Within HSE06+SOC, hole-type charge carriers in monoclinic Cd2P3I [C2/c] is found to have a (PF/τ)_max (300 K) of 10 ×10¹⁰ W/(m K² s), a (PF/τ)_max (600 K) of 26 ×10¹⁰ W/(m K² s) and a (PF/τ)_max (900 K) of 38 ×10¹⁰ W/(m K² s). Within HSE06+SOC, electrons in Mg6Bi2AsN [Fm-3m] is found to have a highest power factor normalised by the relaxation time at 300 K with a Seebeck coefficient of magnitude no less than 100 microvolts per K of 0.62 ×10¹⁰ W/(m K² s). Within HSE06+SOC, holes in Al2AsP [I-42d] is found to have a (PF/τ)_max (300 K) of 14 ×10¹⁰ W/(m K² s), a (PF/τ)_max (600 K) of 48 ×10¹⁰ W/(m K² s) and a (PF/τ)_max (900 K) of 88 ×10¹⁰ W/(m K² s). Free carriers (electrons) in tetragonal Ba4BiAsO [I4mm] was studied in HSE06+SOC, where its (PF/τ)_max (300 K) equals 2.5 ×10¹⁰ W/(m K² s), its (PF/τ)_max (600 K) equals 6.7 ×10¹⁰ W/(m K² s) and its (PF/τ)_max (900 K) equals 16 ×10¹⁰ W/(m K² s). Within r2SCAN+SOC, free carriers (electrons) in tetragonal Cu2MgSnTe4 [I-4] (remark: The undoped crystal's own electrons and holes change the coefficient by 10 μV/K or more up to 10¹⁹ per cm³ at 300 K, up to 10¹⁹ at 600 K and up to 10²⁰ at 900 K, and the second set's often at heavier doping and lower temperature too. Those values hang on the gap, and on giving electrons and holes the same relaxation time. r2SCAN usually makes a gap too narrow. HSE06 gives these bands a gap of 0.54 eV) is found to have a (PF/τ)_max (300 K) of 4.6 ×10¹⁰ W/(m K² s), a (PF/τ)_max (600 K) of 15 ×10¹⁰ W/(m K² s) and a (PF/τ)_max (900 K) of 26 ×10¹⁰ W/(m K² s). Hole-type charge carriers in brannerite-type CdV2O6 [C2/m] was studied in HSE06+SOC, where its (PF/τ)_max (300 K) equals 14 ×10¹⁰ W/(m K² s), its (PF/τ)_max (600 K) equals 36 ×10¹⁰ W/(m K² s) and its (PF/τ)_max (900 K) equals 51 ×10¹⁰ W/(m K² s). Within r2SCAN+SOC, electrons in Ge4Se3S [Pmn21] (remark: The undoped crystal's own electrons and holes change the coefficient by 10 μV/K or more up to 10¹⁸ per cm³ at 900 K, and the second set's often at heavier doping and lower temperature too. Those values hang on the gap, and on giving electrons and holes the same relaxation time. r2SCAN usually makes a gap too narrow. HSE06 gives these bands a gap of 1.11 eV) is found to have a (PF/τ)_max (300 K) of 19 ×10¹⁰ W/(m K² s), a (PF/τ)_max (600 K) of 60 ×10¹⁰ W/(m K² s) and a (PF/τ)_max (900 K) of 110 ×10¹⁰ W/(m K² s). Free carriers (electrons) in rhombohedral TlNdS2 [R-3m] was studied in hybrid DFT (HSE06), where its (PF/τ)_max (300 K) equals 24 ×10¹⁰ W/(m K² s), its (PF/τ)_max (600 K) equals 55 ×10¹⁰ W/(m K² s) and its (PF/τ)_max (900 K) equals 86 ×10¹⁰ W/(m K² s). Free carriers (electrons) in tetragonal RuGa3 [P4_2/mnm] was studied in r2SCAN+SOC (remark: The undoped crystal's own electrons and holes change the coefficient by 10 μV/K or more up to 10¹⁸ per cm³ at 600 K and up to 10²⁰ at 900 K, and the second set's often at heavier doping and lower temperature too. Those values, of which some even have their sign reversed, hang on the gap, and on giving electrons and holes the same relaxation time. HSE06 gives these bands a gap of 0.80 eV), where its (PF/τ)_max (300 K) equals 14 ×10¹⁰ W/(m K² s), its (PF/τ)_max (600 K) equals 30 ×10¹⁰ W/(m K² s) and its (PF/τ)_max (900 K) equals 39 ×10¹⁰ W/(m K² s). Within HSE06+SOC, free carriers (electrons) in rhombohedral SiP2Se6 [R3] is found to have a (PF/τ)_max (300 K) of 13 ×10¹⁰ W/(m K² s), a (PF/τ)_max (600 K) of 22 ×10¹⁰ W/(m K² s) and a (PF/τ)_max (900 K) of 26 ×10¹⁰ W/(m K² s). Free carriers (electrons) in monoclinic Ga4SnO8 [C2/m] was studied in r2SCAN+SOC, where its (PF/τ)_max (300 K) equals 2.2 ×10¹⁰ W/(m K² s), its (PF/τ)_max (600 K) equals 6.0 ×10¹⁰ W/(m K² s) and its (PF/τ)_max (900 K) equals 11 ×10¹⁰ W/(m K² s). Within r2SCAN+SOC, hole-type charge carriers in trigonal BaAg2S2 [P-3m1] is found to have a highest power factor normalised by the relaxation time at 300 K with a Seebeck coefficient of magnitude no less than 100 microvolts per K of 18 ×10¹⁰ W/(m K² s). Free carriers (electrons) in monoclinic SbAsSe3 [P2_1/m] was studied in HSE06+SOC, where its (PF/τ)_max (300 K) equals 11 ×10¹⁰ W/(m K² s), its (PF/τ)_max (600 K) equals 31 ×10¹⁰ W/(m K² s) and its (PF/τ)_max (900 K) equals 49 ×10¹⁰ W/(m K² s). Within r2SCAN+SOC, electrons in Cu2InAlTe4 [I-42m] (remark: The undoped crystal's own electrons and holes change the coefficient by 10 μV/K or more up to 10¹⁸ per cm³ at 600 K and up to 10¹⁹ at 900 K, and the second set's often at heavier doping and lower temperature too. Those values hang on the gap, and on giving electrons and holes the same relaxation time. r2SCAN usually makes a gap too narrow. HSE06 gives these bands a gap of 1.00 eV) is found to have a highest power factor normalised by the relaxation time at 600 K with a Seebeck coefficient of magnitude no less than 100 microvolts per K of 14 ×10¹⁰ W/(m K² s). Within r2SCAN+SOC, free carriers (electrons) in monoclinic Sc2(CN2)3 [C2/m] is found to have a (PF/τ)_max (300 K) of 14 ×10¹⁰ W/(m K² s), a (PF/τ)_max (600 K) of 27 ×10¹⁰ W/(m K² s) and a (PF/τ)_max (900 K) of 38 ×10¹⁰ W/(m K² s). Within r2SCAN+SOC, hole-type charge carriers in orthorhombic BaLu2O4 [Pnma] is found to have a (PF/τ)_max (300 K) of 8.3 ×10¹⁰ W/(m K² s), a (PF/τ)_max (600 K) of 16 ×10¹⁰ W/(m K² s) and a (PF/τ)_max (900 K) of 20 ×10¹⁰ W/(m K² s). Within HSE06+SOC, free carriers (electrons) in rhombohedral Sr7Hf(BO3)6 [R-3] is found to have a (PF/τ)_max (300 K) of 3.1 ×10¹⁰ W/(m K² s), a (PF/τ)_max (600 K) of 7.4 ×10¹⁰ W/(m K² s) and a (PF/τ)_max (900 K) of 11 ×10¹⁰ W/(m K² s). Within HSE06+SOC, free carriers (electrons) in rhombohedral Li4SrP2 [R-3m] is found to have a (PF/τ)_max (300 K) of 13 ×10¹⁰ W/(m K² s), a (PF/τ)_max (600 K) of 36 ×10¹⁰ W/(m K² s) and a (PF/τ)_max (900 K) of 63 ×10¹⁰ W/(m K² s). Hole-type charge carriers in tetragonal NbAs [I4_1md] was studied in r2SCAN+SOC (remark: The undoped crystal's own electrons and holes change the coefficient by 10 μV/K or more up to 10²⁰ per cm³ at 300 K, up to 10²⁰ at 600 K and up to 10²¹ at 900 K, and the second set's often at heavier doping and lower temperature too. Those values, of which some even have their sign reversed, hang on the overlap, and on giving electrons and holes the same relaxation time. r2SCAN can close a real gap. HSE06 gives these bands no gap), where its (PF/τ)_max (300 K) equals 20 ×10¹⁰ W/(m K² s), its (PF/τ)_max (600 K) equals 33 ×10¹⁰ W/(m K² s) and its (PF/τ)_max (900 K) equals 31 ×10¹⁰ W/(m K² s). Hole-type charge carriers in double perovskite LiSr2ReO6 [I4/m] was studied in r2SCAN+SOC, where its (PF/τ)_max (300 K) equals 32 ×10¹⁰ W/(m K² s), its (PF/τ)_max (600 K) equals 46 ×10¹⁰ W/(m K² s) and its (PF/τ)_max (900 K) equals 50 ×10¹⁰ W/(m K² s). Within r2SCAN+SOC, electrons in Sr2LaTaO6 [P21/c] is found to have a highest power factor normalised by the relaxation time at 300 K with a Seebeck coefficient of magnitude no less than 100 microvolts per K of 5.2 ×10¹⁰ W/(m K² s). Hole-type charge carriers in orthorhombic Ag2SnSiTe4 [Fmm2] was studied in HSE06+SOC, where its (PF/τ)_max (300 K) equals 14 ×10¹⁰ W/(m K² s), its (PF/τ)_max (600 K) equals 41 ×10¹⁰ W/(m K² s) and its (PF/τ)_max (900 K) equals 63 ×10¹⁰ W/(m K² s). Within HSE06+SOC, holes in BaSi(AsO4)2 [C2/m] is found to have a (PF/τ)_max (300 K) of 17 ×10¹⁰ W/(m K² s), a (PF/τ)_max (600 K) of 29 ×10¹⁰ W/(m K² s) and a (PF/τ)_max (900 K) of 35 ×10¹⁰ W/(m K² s). Electrons in Mg6SiO8 [Fm-3m] was studied in HSE06+SOC, where its (PF/τ)_max (300 K) equals 2.6 ×10¹⁰ W/(m K² s), its (PF/τ)_max (600 K) equals 7.2 ×10¹⁰ W/(m K² s) and its (PF/τ)_max (900 K) equals 13 ×10¹⁰ W/(m K² s). Within r2SCAN+SOC, free carriers (electrons) in tetragonal ZrCuSiP [P4/nmm] (remark: The undoped crystal's own electrons and holes change the coefficient by 10 μV/K or more up to 10²¹ per cm³ at 300 K, up to 10²¹ at 600 K and up to 10²¹ at 900 K, and the second set's often at heavier doping and lower temperature too. Those values hang on the overlap, and on giving electrons and holes the same relaxation time. r2SCAN can close a real gap. HSE06 gives these bands no gap) is found to have a (PF/τ)_max (900 K) of 5.7 ×10¹⁰ W/(m K² s). Within HSE06+SOC, electrons in In2Sn2O7 [Fd-3m] is found to have a (PF/τ)_max (300 K) of 1.9 ×10¹⁰ W/(m K² s), a (PF/τ)_max (600 K) of 5.2 ×10¹⁰ W/(m K² s) and a (PF/τ)_max (900 K) of 9.3 ×10¹⁰ W/(m K² s). Within HSE06+SOC, free carriers (electrons) in orthorhombic Ag2SeO4 [Fddd] is found to have a (PF/τ)_max (300 K) of 2.5 ×10¹⁰ W/(m K² s), a (PF/τ)_max (600 K) of 7.1 ×10¹⁰ W/(m K² s) and a (PF/τ)_max (900 K) of 13 ×10¹⁰ W/(m K² s). Free carriers (electrons) in monoclinic AgZn2GaSe4 [Pm] was studied in HSE06+SOC, where its (PF/τ)_max (300 K) equals 1.5 ×10¹⁰ W/(m K² s), its (PF/τ)_max (600 K) equals 3.9 ×10¹⁰ W/(m K² s) and its (PF/τ)_max (900 K) equals 7.3 ×10¹⁰ W/(m K² s). Within r2SCAN+SOC, hole-type charge carriers in cubic SrZrO3 is found to have a (PF/τ)_max (300 K) of 33 ×10¹⁰ W/(m K² s), a (PF/τ)_max (600 K) of 66 ×10¹⁰ W/(m K² s) and a (PF/τ)_max (900 K) of 95 ×10¹⁰ W/(m K² s). Free carriers (electrons) in monoclinic KSe3 [C2] was studied in r2SCAN+SOC (remark: The undoped crystal's own electrons and holes change the coefficient by 10 μV/K or more up to 10¹⁸ per cm³ at 600 K and up to 10¹⁹ at 900 K, and the second set's often at heavier doping and lower temperature too. Those values hang on the gap, and on giving electrons and holes the same relaxation time. r2SCAN usually makes a gap too narrow. HSE06 gives these bands a gap of 1.12 eV), where its (PF/τ)_max (300 K) equals 12 ×10¹⁰ W/(m K² s), its (PF/τ)_max (600 K) equals 27 ×10¹⁰ W/(m K² s) and its (PF/τ)_max (900 K) equals 34 ×10¹⁰ W/(m K² s). Hole-type charge carriers in monoclinic MgB12C2 [C2/c] was studied in HSE06+SOC, where its (PF/τ)_max (300 K) equals 19 ×10¹⁰ W/(m K² s), its (PF/τ)_max (600 K) equals 51 ×10¹⁰ W/(m K² s) and its (PF/τ)_max (900 K) equals 72 ×10¹⁰ W/(m K² s). Hole-type charge carriers in orthorhombic Sb2SeS2 [Pnma] was studied in r2SCAN+SOC (remark: The undoped crystal's own electrons and holes change the coefficient by 10 μV/K or more up to 10¹⁸ per cm³ at 600 K and up to 10¹⁹ at 900 K, and the second set's often at heavier doping and lower temperature too. Those values, of which some even have their sign reversed, hang on the gap, and on giving electrons and holes the same relaxation time. r2SCAN usually makes a gap too narrow. HSE06 gives these bands a gap of 0.73 eV), where its (PF/τ)_max (300 K) equals 11 ×10¹⁰ W/(m K² s), its (PF/τ)_max (600 K) equals 30 ×10¹⁰ W/(m K² s) and its (PF/τ)_max (900 K) equals 50 ×10¹⁰ W/(m K² s).